Crystal & Space group & Functional & Conventional cell volume [Å³] & Number of atoms in the cell & Volume per atom [Å³] \\
\hline
Fe3Co4As & Im-3m & DFT (PBE) & 188.2 & 16 & 11.76 \\